Simulation summary

According to HSE06, rhombohedral PuTlSe2 [R-3m] has a theoretical minimum direct band gap of 2.49 eV.
At the HSE06 level, triclinic C4H8Br4STe [P-1] shows a theoretical minimum direct band gap of 2.71 eV, a theoretical E_g^SOC of 2.48 eV and a theoretical min. direct gap (incl. SOC) of 2.51 eV.
At the HSE06 level, orthorhombic InTlCs2As2 [Ibam] shows a theoretical minimum direct band gap of 1.06 eV and a theoretical E_g^SOC of 0.47 eV.
At the r²SCAN+U level, monoclinic tungsten dioxide [P21/c] shows a theoretical minimum direct band gap of 0.90 eV.